Computed values

Cu3Au6Zn2 (P-1) was studied in r²SCAN, where its DOS at the Fermi level (SOC included) equals 0.28 per eV per atom. Pd3Bi2As (Cmc2_1, orthorhombic) was studied in r²SCAN, where its DOS at the Fermi level (SOC included) equals 0.41 per eV per atom. Within r²SCAN, CuAgAu2 (Pmm2) is found to have a DOS at the Fermi level (SOC included) of 0.26 per eV per atom. NbNiIr (P6_3/mmc, hexagonal) was studied in r²SCAN, where its DOS at the Fermi level (SOC included) equals 0.21 per eV per atom and its cohesive energy with SOC equals 6.22 eV per atom. Within r²SCAN, KBi(NH3) (Cm, monoclinic) is found to have a DOS at the Fermi level (SOC included) of 0.15 per eV per atom. Rb2Ga(IO3)6 (R-3, rhombohedral) was studied in r²SCAN, where its DOS at the Fermi level (SOC included) equals 0.30 per eV per atom. Within r²SCAN, Y2PtCu4Ga3 (P-4m2) is found to have a DOS at the Fermi level (SOC included) of 0.50 per eV per atom. LaPdSn3 (Cmmm, orthorhombic) was studied in r²SCAN, where its DOS at the Fermi level (SOC included) equals 0.28 per eV per atom. CsPd2Bi2 (C2/m, monoclinic) was studied in r2SCAN+rVV10, where its DOS at the Fermi level (SOC included) equals 0.36 per eV per atom. La3Pt4Ga2 (C2/m) was studied in r²SCAN, where its DOS at the Fermi level (SOC included) equals 0.74 per eV per atom. Within r²SCAN, Ca2Pt3AuZn4 (P-4m2, tetragonal) is found to have a DOS at the Fermi level (SOC included) of 0.33 per eV per atom. Within r2SCAN+rVV10, Ba6SbS4 (Cmcm) is found to have a DOS at the Fermi level (SOC included) of 0.17 per eV per atom. Sc2Fe3Pt (P6_3/mmc, hexagonal) was studied in r²SCAN, where its DOS at the Fermi level (SOC included) equals 0.61 per eV per atom and its cohesive energy with SOC equals 4.98 eV per atom. Within r2SCAN+rVV10, TaS5 (P2_1/m, monoclinic) is found to have a DOS at the Fermi level (SOC included) of 0.28 per eV per atom and a cohesive energy with SOC of 4.40 eV per atom. ordered Mg1.5Hg1.5Pd (P-62m, hexagonal) was studied in r²SCAN, where its DOS at the Fermi level (SOC included) equals 0.24 per eV per atom. Within r²SCAN, Y2Pt4Al3Si (P-4m2) is found to have a DOS at the Fermi level (SOC included) of 0.33 per eV per atom and a cohesive energy with SOC of 5.60 eV per atom. Within r²SCAN, Ca2MgAu3 (P-3m1, trigonal) is found to have a DOS at the Fermi level (SOC included) of 0.45 per eV per atom. Within r²SCAN, Cu2Au3Al2 (C2/m, monoclinic) is found to have a DOS at the Fermi level (SOC included) of 0.27 per eV per atom. Within r²SCAN, Ca3Pt8Bi (R3m, rhombohedral) is found to have a DOS at the Fermi level (SOC included) of 0.53 per eV per atom. YOsB2 (Pnma) was studied in r²SCAN, where its DOS at the Fermi level (SOC included) equals 0.30 per eV per atom and its cohesive energy with SOC equals 6.68 eV per atom. Within r²SCAN, Mg5Au2Bi2 (Cmce, orthorhombic) is found to have a DOS at the Fermi level (SOC included) of 0.33 per eV per atom. Within r²SCAN, Sr2RuAuN (P4/mmm, tetragonal) is found to have a DOS at the Fermi level (SOC included) of 0.33 per eV per atom. Within r2SCAN+rVV10, RbMnUS3 (Cmcm, orthorhombic) is found to have a DOS at the Fermi level (SOC included) of 0.23 per eV per atom. La2Pt3AgAl4 (P-4m2, tetragonal) was studied in r²SCAN, where its DOS at the Fermi level (SOC included) equals 0.63 per eV per atom.